DFT results

We ran r2SCAN+U on Ta3VO8 [Cm] and found that its unit-cell volume is 317.5 Å³ and its number of atoms in the cell is 24.